First-principles data

TiP2O6F2 [P-3] was studied in r²SCAN+rVV10, where its E$_{exf}$ equals 13.9 meV/Å², its exfoliation energy per atom equals 28 meV/atom, its IE (monolayer) equals 8.83 eV and its electron affinity of an isolated layer equals 5.08 eV.

V$_5$Mo$_4$Mn [P4/mmm] was studied in r2SCAN, where its shear elastic modulus equals 74.3 GPa, its E-modulus equals 197 GPa, its Poisson ratio (ν) equals 0.33, its ρ equals 8.14 g/cm^3, its bulk modulus equals 188 GPa and its universal anisotropy index A^U equals 0.77.

Within r²SCAN with the coupling to phonons, DyMgSn [I4/mmm] is found to have a r2SCAN Sommerfeld coefficient of 3.03 mJ/(mol K²).

TaPt$_9$Al$_2$ [P4/mmm] was studied in r2SCAN, where its shear elastic modulus equals 99.5 GPa, its E-modulus equals 264 GPa, its Poisson ratio (ν) equals 0.33, its ρ equals 18.3 g/cm^3, its bulk modulus equals 253 GPa and its universal anisotropy index A^U equals 0.29.

Within r²SCAN+U, Sm2Co(SO4)2(TeO3)2 [P-1] is found to have a 1D u$_{rms}$(Sm) at 0 K of 0.033 Å, a 1D u$_{rms}$(Co) at 0 K of 0.041 Å, a 1D u$_{rms}$(Te) at 0 K of 0.035 Å, a 1D u$_{rms}$(S) at 0 K of 0.042 Å and a 1D u$_{rms}$(O) at 0 K of 0.062 Å.

Within r2SCAN, Sr$_3$In$_4$Ge$_4$ [Immm] (remark: elastically unstable) is found to have a single-crystal elastic constant C44 of -0.6 GPa, a single-crystal elastic constant C55 of 6.0 GPa and a single-crystal elastic constant C66 of 19.3 GPa.

Within r2SCAN, CoInSn$_4$ [C2/c] is found to have a ρλ figure of merit along the worst transport axis of 23.0 ×10⁻¹⁶ Ω m² and a transport spin polarisation of 31 %.

Zr$_2$Se [P4/nmm] was studied in r2SCAN, where its ΔH$_f$ equals -1.0 eV atom⁻¹.

Within HSE06, the Zn 2p3/2 core level of LiNbO3-type ZnSnO3 [R3c] is found to have a BE relative to the VBM of 1016.10 eV.

AgTi(SO$_4$)$_2$ [C2/m] was studied in r²SCAN+U, where its electron occupation of the 4d subshell per silver atom equals 10, its centre of gravity of the occupied Ag 4d states with respect to the top of the valence band equals -1.73 eV, its electron occupation of the 3d subshell per titanium atom equals 2.1, its centre of gravity of the occupied Ti 3d states with respect to the top of the valence band equals -3.23 eV, its electron occupation of the 3p subshell per sulfur atom equals 1.2 and its centre of gravity of the occupied S 3p states with respect to the top of the valence band equals -8.26 eV.

Within HSE06, Ba$_2$La$_4$Mg$_3$HfTa$_2$O$_{18}$ [P2$_1$/c] is found to have a calculated E$_g$ of 5.8 eV.

Sc3NiAu2 [P4/mmm] was studied in MS0 (remark: doubtful: it includes the strain energy of another functional's geometry), where its ΔH$_f$ equals -0.8 eV atom⁻¹.

Within r2SCAN, a neutral vacant Si site (site 8 of 9) in Sn$_4$GeSi$_9$ [Cm] (42-site supercell) (remark: doubtful: a label or description may not fit the structure that was computed) is found to have an electronic density of states near the Fermi level (within about 0.4 eV) of 0.152 states/eV per atom.

BaSrFe$_4$O$_8$ [P$\bar{3}$1m] was studied in r²SCAN+U, where its barium electric field gradient (V$_{zz}$) equals -4.05 ×10²¹ V/m², its electric field gradient asymmetry η at the barium nucleus equals 0.00, its unsigned quadrupole coupling constant (QCC) of Ba equals 23.1 MHz, its highest nuclear quadrupole resonance frequency of barium equals 11.6 MHz, its strontium electric field gradient (V$_{zz}$) equals -7.92 ×10²¹ V/m² and its electric field gradient asymmetry η at the strontium nucleus equals 0.00.

Within r2SCAN, Ca$_2$MgScSe$_4$ [P2/m] is found to have an atomic volume of 23 Å³/atom.

Within MS2, FeGe(OH)$_6$ [P1] is found to have a calculated direct gap E$_g$^dir of 2.04 eV.

Within r2SCAN, Sc5CoPd4 [P4/mmm] is found to have a net spin moment of 0.1 μ_B/atom.

Ta2Fe3Ir [P63/mmc] was studied in r2SCAN, where its shear elastic modulus equals 86.9 GPa, its E-modulus equals 229 GPa, its Poisson ratio (ν) equals 0.32, its ρ equals 14.2 g/cm^3, its bulk modulus equals 210 GPa and its universal anisotropy index A^U equals 0.14.

BaCu$_2$HfS$_4$ [I222] was studied in r2SCAN, where its single-crystal elastic constant C44 equals 4.2 GPa, its single-crystal elastic constant C55 equals 8.1 GPa and its single-crystal elastic constant C66 equals 23.8 GPa.

Mg3Nb on amorphous Al2O3 was studied in r²SCAN with HSE06 band edges (remark: a learned potential made the glass; doubtful), where its Schottky barrier Φ$_p$ equals 4.892 eV.

Within r2SCAN, a (111)-oriented inverse Heusler Fe$_2$NiSi surface (Fe termination above Si) is found to have a workfunction of 3.6 eV.

Experiment gives unstrained GeSe2 (P21/c) a band gap of 2.5 eV (crystalline). Within r²SCAN0, GeSe2 [Fdd2] (+5.4% shear strain between [100] and [010]) is found to have a calculated direct band gap of 3.383 eV.

ordered Hg$_{0.5}$Cd$_{0.5}$S [Pna2$_1$] was studied in r²SCAN + spin-orbit coupling (remark: The undoped crystal's own electrons and holes change the coefficient by 10 μV/K or more up to 10¹⁹ per cm³ at 900 K, and the second set's often at heavier doping and lower temperature too. Those values hang on the gap, and on giving electrons and holes the same relaxation time. r2SCAN usually makes a gap too narrow. HSE06 gives these bands a gap of 1.33 eV), where its undoped conductivity σ along lattice vector a divided by scattering time τ at 600 K equals 0.0041 ×10¹⁸ per Ω m s, its undoped conductivity σ along lattice vector a divided by scattering time τ at 900 K equals 0.078 ×10¹⁸ per Ω m s, its σ$_{bb}$/τ at zero doping and T = 900 K equals 0.078 ×10¹⁸ per Ω m s, its intrinsic electrical conductivity in the c direction divided by the relaxation time at 600 K equals 0.0043 ×10¹⁸ per Ω m s and its intrinsic electrical conductivity in the c direction divided by the relaxation time at 900 K equals 0.082 ×10¹⁸ per Ω m s.

Within r²SCAN shifted to the HSE06 gap, Sr$_2$NbN$_3$ [C2/c] is found to have a refractive index extrapolated to infinite wavelength of 2.44, a high-frequency dielectric constant of 5.97, an optical constant n at 589 nm of 2.67, an optical birefringence (λ → ∞) of 0.189, a birefringence at a wavelength of 589 nm of 0.320 and a direct absorption edge (α = 1 μm⁻¹) of 2.41 eV.

Within r²SCAN+rVV10 shifted to the HSE06 gap, Cs3PrNd2Te6 [C2/m] is found to have a refractive index extrapolated to infinite wavelength of 2.48, a high-frequency dielectric constant of 6.13, an optical constant n at 589 nm of 2.81, an optical birefringence (λ → ∞) of 0.133, a birefringence at a wavelength of 589 nm of 0.263 and a direct absorption edge (α = 1 μm⁻¹) of 2.58 eV.

Within r²SCAN+rVV10, La5Sn2OSe [P4/mmm] is found to have an electron occupation of the 5d subshell per lanthanum atom of 1.9, a centre of gravity of the occupied La 5d states with respect to the Fermi energy of -2.06 eV, an electron occupation of the 4f subshell per lanthanum atom of 0.2, a centre of gravity of the occupied La 4f states with respect to the Fermi energy of -2.19 eV, an electron occupation of the 5s subshell per tin atom of 1.4 and a centre of gravity of the occupied Sn 5s states with respect to the Fermi energy of -6.96 eV.

FeNi15Cu4 [P4/mmm] was studied in r2SCAN, where its iron electric field gradient (V$_{zz}$) equals -0.51 ×10²¹ V/m² and its electric field gradient asymmetry η at the iron nucleus equals 0.00.

Within r2SCAN, Cs$_2$Sr$_2$(CO$_3$)$_3$ [I2$_1$3] (remark: without LO-TO splitting) is found to have an ω$_{max}$(Γ) of 1486 cm^-1.

SnHg2Cd2S5 [Imm2] was studied in DD-PBE0, where its calculated direct band gap equals 1.109 eV.

Within PET-OMAD-S (machine-learned potential), Mo$_4$SiC$_2$P [P$\bar{6}$m2] is found to have a B$_0$ of 216 GPa.

Within r²SCAN+rVV10 and HSE06, Gd2(C3H2O6)3·6H2O [R32] is found to have a highest polar LO phonon frequency of 3608 cm^-1.

ZnCdSn$_2$P$_2$As$_2$ [C2] (+3% [001] uniaxial strain) was studied in r2SCAN, where its lowest zone-center optical phonon frequency (negative if imaginary) equals 62.08 cm^-1.